Simulation summary

## Na2MoF6 [P-31m]
r2SCAN results
magnetic moment: 2.00 μB/formula unit

## rhombohedral CdAg2CaCl6 [R-3]
r2SCAN+rVV10 results
net moment: 0.00 μB/formula unit

## chalcopyrite copper gallium ditelluride
r2SCAN+rVV10 results
total spin moment: 0.00 μB/formula unit

## rhombohedral CrBa4O6 [R-3c]
r2SCAN results
remark: another spin order may be lower
total magnetic moment per formula unit: 2.00 μB

## tetragonal Ga6Ti [I4/mmm]
r2SCAN results
magnetic moment: 0.00 μB per formula unit

## rhombohedral InSmO3 [R-3]
PBEsol results
remark: 4f moments left out
total spin moment per formula unit: 0.00 μB

## monoclinic Cu12AuO16P3 [Cm]
r2SCAN results
remark: the magnetic order is undecided
net moment per formula unit: 4.00 μB

## orthorhombic OsUB4 [Pbam]
r2SCAN results
remark: the magnetic order is undecided
net magnetic moment: 0.00 μB per formula unit

## orthorhombic MnNF [Pmn2_1]
HSE06 results
magnetic moment: 0.00 μB per formula unit

## orthorhombic AlZn3CuPt9Ni2 [Pmmm]
r2SCAN results
net magnetic moment: 0.00 μB per formula unit

## rhombohedral Al2Co4FeMo [R-3m]
r2SCAN results
remark: another spin order may be lower
total magnetic moment: 8.0 μB per formula unit

## NaNi17CuIn36Sn5 [P1]
PBEsol results
net magnetic moment: 0.00 μB/formula unit